{"formula": "Sb2OSe2", "sg": "C2/m", "xc": "r2SCAN+D3(BJ)", "average distance from the Sb site to the atoms in its nearest-neighbour shell [Å]": 2.564}